DFT results

Q: What does MACE-MPA-0 (machine-learned potential) give for monoclinic ordered WSi0.5Ge1.5 (C2) (remark: without LO-TO splitting)?
A: The highest-frequency Γ mode without LO–TO splitting is 265 1/cm.

Q: What does HISS give for tetragonal yttrium dicarbide (I4/mmm) (+2% uniaxial strain along [110], other dimensions held)?
A: The lowest zone-center optical phonon frequency (negative if imaginary) is 301.9 1/cm.

Task: estimate the r2SCAN result for Y2CuGe4 (Amm2).
Answer: bare conduction-electron plasma energy Ep 4.02 eV, lowest bare plasma energy over all polarisations 2.36 eV, lowest plasmon energy ħω_pl 15.31 eV, plasmonic FOM (−Re ε/Im ε) at 633 nm 0.05, absorptance averaged over the solar spectrum in the opaque limit 43 % and daylight transmittance of a 10 nm film 22 %

Task: estimate the r2SCAN result for Chevrel-phase YMo6Se8 (remark: metallic, and in good metals electrons carry most of the heat).
Answer: K/μ 2.06, longitudinal wave velocity 4.34 km/s, transverse speed of sound 2.35 km/s, average elastic wave velocity vm 2.63 km/s, ΘD 285 K and κL,min 0.67 W m-1 K-1

Q: What does r2SCAN give for Nb14RuIr (Cmmm)?
A: The Nb 4d contribution to N(EF) in states per eV per Nb atom is 0.77, the Ru 4d contribution to N(EF) in states per eV per Ru atom is 0.42 and the Ir 5d contribution to N(EF) in states per eV per Ir atom is 0.32.

Q: What does r²SCAN + SOC give for electrons in orthorhombic Bi1 O6 Sr2 V1 (Cmc2_1)?
A: The S (900 K, doping 1e+18 cm⁻³) is -734 μV/K, the S (900 K, doping 1e+19 cm⁻³) is -535 μV/K, the S (900 K, doping 1e+20 cm⁻³) is -338 μV/K and the S (900 K, doping 1e+21 cm⁻³) is -146 μV/K.

Q: What does PBEsol give for monoclinic Be2 Cd3 S4 Se1 (Cm)?
A: The bulk modulus K is 69 GPa.

Task: estimate the PET-OMat-S (machine-learned potential) result for monoclinic Bi3 Fe2 Ni2 Sb1 Zr4 (C2).
Answer: lowest zone-center optical phonon frequency (negative if imaginary) 69.72 1/cm

Task: estimate the HSE06 result for Ca3CdBr6Cl2 (C2/m).
Answer: calculated smallest direct band-gap energy Eg,dir 4.50 eV and calculated band gap in the presence of spin-orbit coupling 4.42 eV

Task: estimate the r²SCAN+U result for orthorhombic Mn3 O10 Sr4 (Cmce) (at 600 K).
Answer: a-axis lattice thermal conductivity of a single 100 nm grain 1.6 W m-1 K-1, lattice thermal conductivity along the b axis within a single 100 nm grain 0.96 W m-1 K-1 and κL along c in a single 100 nm grain 1.4 W m-1 K-1

Q: What does r2SCAN give for NaFeTaSe3 (P21/m)?
A: The maximum local spin magnetic moment μ_spin within a sphere is 2.73 μB.

Q: What does r²SCANh give for monoclinic Cd1 Cs2 Se3 Sn1 Te1 (Cm)?
A: The calculated VBM–CBM gap is 2.59 eV.

Q: What does r2SCAN give for orthorhombic magnesium orthovanadate (Mg3V2O8) (Cmce) (at 600 K)?
A: The 50% quantile of the κL-weighted phonon frequency distribution is 87 1/cm and the 90% quantile of the κL-weighted phonon frequency distribution is 228 1/cm.

Q: What does r2SCAN give for Ca5(BO3)3F (Cm)?
A: The C46 is 5.8 GPa.

Q: What does r²SCAN + SOC give for electrons in orthorhombic chromium(VI) oxide (CrO3) (Ama2) (remark: The electrons are so heavy that they may hop rather than move in bands, which the calculation assumes)?
A: The S (300 K, doping 1e+18 cm⁻³) is -807 μV/K, the S (300 K, doping 1e+19 cm⁻³) is -608 μV/K, the S (300 K, doping 1e+20 cm⁻³) is -410 μV/K and the S (300 K, doping 1e+21 cm⁻³) is -213 μV/K.

Q: What does r2SCAN give for hexagonal Ru1 Sn2 Zr6 (P-62m)?
A: The volume-specific absorption cross-section σ_abs/V of a small sphere in H₂O (400–700 nm) is 15 μm²/μm³ and the volume-specific absorption cross-section σ_abs/V of a small sphere in H₂O (700–1350 nm) is 5.3 μm²/μm³.